First-principles data

r2SCAN+U, scaled to measurement gives Li2MgGeO4 in No. 14 a r²SCAN+U emission energy E_em of Mn²⁺ of 2.36 eV. r2SCAN+U, scaled to measurement gives Cs3Mg(PH2)2(PO4) in No. 2 (ion: Mn2+) a r²SCAN+U emission energy E_em of Mn²⁺ of 2.45 eV.